DFT results

r²SCAN+rVV10 predicts that a CuBS$_2$(110)/monoclinic alumina(100) stack has a work of separation (WoS) of 0.30 J/m2, a closest atomic contact across the interface of 2.85 angstrom and an interface dipole potential step ΔV of -0.29 eV.
HSE06 gives a Si dopant on an Al site paired with a Si dopant on an Al site in theta-Al$_2$O$_3$ in C2/m, #12 (remark: shallow levels aren't counted) a highest stable charge state q$_{max}$ of 2 e and a lowest stable charge state of -2 e.
r2SCAN gives a Pt dopant on a Cu site in Au$_3$Cu$_2$ in I4/mmm, #139 (1 of 10 replaced) an electronic density of states near the Fermi level (within about 0.4 eV) of 0.270 states/eV per atom.
r²SCAN+rVV10 gives Sr$_3$ZnBi in C2/m, #12 a DOS at E$_F$ with SOC of 0.31 per eV per atom.
r2SCAN predicts that Ba$_2$Cu$_2$Cd$_2$Te$_5$ in P1, #1 has a directionally averaged hole effective mass (harmonic mean) of 0.417 mₑ.
r2SCAN predicts that Ni2Rh4IrPt in P4/mmm has a DOS at E$_F$ with SOC of 1.20 per eV per atom and a cohesion energy calculated with SO coupling of 5.23 eV/atom.
r²SCAN+rVV10 gives NdCl3·6H2O in P2/c (remark: 4f levels left out) a band gap pressure coefficient of 120 meV/GPa, a theoretical band gap volume deformation potential of -3.05 eV, a theoretical a$_V$ (lowest direct gap) of -3.43 eV and a hydrostatic bulk modulus of 25.4 GPa.
r2SCAN predicts that lambda-MoFe$_2$ has a formation energy from the elements of 0.14 eV/atom.
HSE06 gives LuZnGa2 in P4/mmm a min. optical phonon freq. at Γ (imag. as negative) of 86.90 cm⁻¹.
r²SCAN+rVV10 gives Rb2BaCdSb2 in Pmc21 a hole effective mass along the a axis of 0.56 mₑ, a hole effective mass along [001] of 0.65 mₑ and an effective hole mass parallel to b of 11 mₑ.
HSE06 predicts that a random mixed crystal of Ga$_{0.75}$In$_{0.25}$TaO$_4$ in P2/c, #13 has a theoretical VBM–CBM gap of 5.23 eV.
PBEsol+DMFT gives a Hg dopant on a Ga site in D019 Fe$_3$Ga (1 of 6 replaced) a highest long-lived on-site d-electron moment in the paramagnetic (PM) phase of 1.592 Bohr magnetons and a largest instantaneous d-electron local moment of 2.245 Bohr magnetons.